formula & symmetry & case & theory & remark & result \\
\hline
tetragonal Cu2BeGeTe4 & I-4, #82 & free carriers (electrons) & HSE06+SOC & - & Seebeck coefficient at 300 K (doping 1e+18 per cm³) -378 μV/K; Seebeck coefficient at 300 K (doping 1e+19 per cm³) -192 μV/K; Seebeck coefficient at 300 K (doping 1e+20 per cm³) -77 μV/K; Seebeck coefficient at 300 K (doping 1e+21 per cm³) -29 μV/K \\
rhombohedral lithium hexafluoroniobate & R-3, #148 & positive charge carriers (holes) & HSE06+SOC & The holes are so heavy that they may hop rather than move in bands, which the calculation assumes & Seebeck coefficient at 300 K (doping 1e+18 per cm³) 879 μV/K; Seebeck coefficient at 300 K (doping 1e+19 per cm³) 681 μV/K; Seebeck coefficient at 300 K (doping 1e+20 per cm³) 482 μV/K; Seebeck coefficient at 300 K (doping 1e+21 per cm³) 284 μV/K \\
pyrite-type platinum diphosphide & Pa-3, #205 & positive charge carriers (holes) & r²SCAN+SOC & - & Seebeck coefficient at 300 K (doping 1e+18 per cm³) 536 μV/K; Seebeck coefficient at 300 K (doping 1e+19 per cm³) 340 μV/K; Seebeck coefficient at 300 K (doping 1e+20 per cm³) 158 μV/K; Seebeck coefficient at 300 K (doping 1e+21 per cm³) 42 μV/K \\
rhombohedral bismuth scandate & R3c, #161 & positive charge carriers (holes) & HSE06+SOC & - & Seebeck coefficient at 300 K (doping 1e+18 per cm³) 764 μV/K; Seebeck coefficient at 300 K (doping 1e+19 per cm³) 566 μV/K; Seebeck coefficient at 300 K (doping 1e+20 per cm³) 370 μV/K; Seebeck coefficient at 300 K (doping 1e+21 per cm³) 186 μV/K \\
MoO3 & Pnma & holes & HSE06+SOC & - & Seebeck coefficient at 300 K (doping 1e+18 per cm³) 724 μV/K; Seebeck coefficient at 300 K (doping 1e+19 per cm³) 527 μV/K; Seebeck coefficient at 300 K (doping 1e+20 per cm³) 336 μV/K; Seebeck coefficient at 300 K (doping 1e+21 per cm³) 164 μV/K \\
C3H4LiN7O & P-1 & electrons & HSE06+SOC & - & Seebeck coefficient at 300 K (doping 1e+18 per cm³) -569 μV/K; Seebeck coefficient at 300 K (doping 1e+19 per cm³) -372 μV/K; Seebeck coefficient at 300 K (doping 1e+20 per cm³) -185 μV/K; Seebeck coefficient at 300 K (doping 1e+21 per cm³) -40 μV/K \\
rhombohedral Ga7Te10 & R32, #155 & positive charge carriers (holes) & HSE06 & - & Seebeck coefficient at 300 K (doping 1e+18 per cm³) 630 μV/K; Seebeck coefficient at 300 K (doping 1e+19 per cm³) 431 μV/K; Seebeck coefficient at 300 K (doping 1e+20 per cm³) 231 μV/K; Seebeck coefficient at 300 K (doping 1e+21 per cm³) 5 μV/K \\
xenotime-type scandium arsenate & - & free carriers (electrons) & HSE06+SOC & - & Seebeck coefficient at 300 K (doping 1e+18 per cm³) -414 μV/K; Seebeck coefficient at 300 K (doping 1e+19 per cm³) -222 μV/K; Seebeck coefficient at 300 K (doping 1e+20 per cm³) -75 μV/K; Seebeck coefficient at 300 K (doping 1e+21 per cm³) -41 μV/K \\
rhombohedral ordered Mg0.75Zn0.25O & R-3m, #166 & free carriers (electrons) & r²SCAN+SOC & - & Seebeck coefficient at 300 K (doping 1e+18 per cm³) -367 μV/K; Seebeck coefficient at 300 K (doping 1e+19 per cm³) -180 μV/K; Seebeck coefficient at 300 K (doping 1e+20 per cm³) -53 μV/K \\
orthorhombic Y3AlO6 & Cmc2_1, #36 & positive charge carriers (holes) & HSE06+SOC & - & Seebeck coefficient at 300 K (doping 1e+18 per cm³) 652 μV/K; Seebeck coefficient at 300 K (doping 1e+19 per cm³) 454 μV/K; Seebeck coefficient at 300 K (doping 1e+20 per cm³) 258 μV/K; Seebeck coefficient at 300 K (doping 1e+21 per cm³) 75 μV/K \\
monoclinic BaYGaS4 & P2_1/m, #11 & positive charge carriers (holes) & r²SCAN+SOC & - & Seebeck coefficient at 300 K (doping 1e+18 per cm³) 559 μV/K; Seebeck coefficient at 300 K (doping 1e+19 per cm³) 363 μV/K; Seebeck coefficient at 300 K (doping 1e+20 per cm³) 180 μV/K; Seebeck coefficient at 300 K (doping 1e+21 per cm³) 43 μV/K \\
triclinic NbSbF10 & P-1, #2 & positive charge carriers (holes) & r²SCAN+SOC & The holes are so heavy that they may hop rather than move in bands, which the calculation assumes & Seebeck coefficient at 300 K (doping 1e+18 per cm³) 778 μV/K; Seebeck coefficient at 300 K (doping 1e+19 per cm³) 580 μV/K; Seebeck coefficient at 300 K (doping 1e+20 per cm³) 381 μV/K; Seebeck coefficient at 300 K (doping 1e+21 per cm³) 182 μV/K \\
MgCd4Te5 & R3m & electrons & r²SCAN+SOC & - & Seebeck coefficient at 300 K (doping 1e+18 per cm³) -218 μV/K; Seebeck coefficient at 300 K (doping 1e+19 per cm³) -74 μV/K; Seebeck coefficient at 300 K (doping 1e+20 per cm³) -17 μV/K \\
hexagonal Ba3As2P & P-62m, #189 & free carriers (electrons) & HSE06+SOC & - & Seebeck coefficient at 300 K (doping 1e+18 per cm³) -388 μV/K; Seebeck coefficient at 300 K (doping 1e+19 per cm³) -200 μV/K; Seebeck coefficient at 300 K (doping 1e+20 per cm³) -68 μV/K; Seebeck coefficient at 300 K (doping 1e+21 per cm³) -24 μV/K \\
monoclinic Sr2Mg3H10 & C2/m, #12 & positive charge carriers (holes) & r²SCAN+SOC & - & Seebeck coefficient at 300 K (doping 1e+18 per cm³) 593 μV/K; Seebeck coefficient at 300 K (doping 1e+19 per cm³) 396 μV/K; Seebeck coefficient at 300 K (doping 1e+20 per cm³) 209 μV/K; Seebeck coefficient at 300 K (doping 1e+21 per cm³) 66 μV/K \\
trigonal CaZn2N2 & P-3m1, #164 & free carriers (electrons) & r²SCAN+SOC & - & Seebeck coefficient at 300 K (doping 1e+18 per cm³) -260 μV/K; Seebeck coefficient at 300 K (doping 1e+19 per cm³) -99 μV/K; Seebeck coefficient at 300 K (doping 1e+20 per cm³) -28 μV/K \\